I41md NbP(001) on P-4m2 Si3Ge(110) [diamond structure (100)] / r2SCAN+rVV10 / shortest distance across: 2.37 Å
As2CuO7Sr in P21/c / r2SCAN / bulk modulus: 64 GPa
NaCl-type yttrium arsenide / r2SCAN / shear modulus (Hill average): 57.45 GPa / Young's modulus (Hill average): 139.7 GPa / elastic constant C11: 189.5 GPa / elastic constant C12: 27.97 GPa / elastic constant C44: 45.61 GPa / highest zone-centre vibration of the computed cell: 196.1 cm⁻¹
Bi4Hg2SiSn in I-4 / rSCAN / density of states within about 0.4 eV of the Fermi level: 0.188 states/eV per atom